DFT results

Calculations on bowieite (rhodium sesquisulfide) with r²SCAN yield a unit cell volume of 315.0 Å³ and a number of formula units Z of 4.

With rev-vdW-DF2, we obtain for ordered MoS1.5Se0.5 (space group Pm) a unit cell volume (6 atoms) of 110.6 Å³.

With PET-OMat-S (machine-learned potential), we obtain for ordered AuGa0.5Al1.5 (space group Pmmm) a unit cell volume (6 atoms) of 116.6 Å³.

Calculations on Zn4STe3 (space group I-42m) with PBEsol yield a unit cell volume (16 atoms) of 405.6 Å³.

Calculations on MgTeO4 (space group P21/c) with r²SCAN yield a unit cell volume (Z = 2) of 133.8 Å³.

Calculations on Pb4GeS4Se (space group R3m) with MACE-MPA-0 (machine-learned potential) yield a unit cell volume (hexagonal axes) of 792.0 Å³ and a number of atoms in the cell of 30.

Calculations on Zn2SnS2Se (space group Imm2) with LDA yield a unit cell volume of 223.9 Å³ and a number of formula units Z of 2.

With PBEsol, we obtain for Au2In3Sn (space group P-4m2) a unit cell volume of 142.0 Å³ and a number of formula units Z of 1.

With PBE, we obtain for B2 RuGa (space group Pm-3m) a unit cell volume of 27.81 Å³ and a number of formula units Z of 1.

Calculations on Ba4HfZrO8 (space group Cmmm) with SevenNet-l3i5 (machine-learned potential) yield a unit cell volume (28 atoms) of 485.4 Å³.

With SOGGA, we obtain for La2Zn5Al3 (space group P-4m2) a unit cell volume (10 atoms) of 192.1 Å³.

With r2SCAN+rVV10, we obtain for C12H13N2O8V (space group P-1) a unit cell volume of 683.3 Å³ and a number of formula units Z of 2.